## ThMnCuGe2 (I-4m2)
DFT-r2SCAN results
net moment per formula unit: 3.5 μB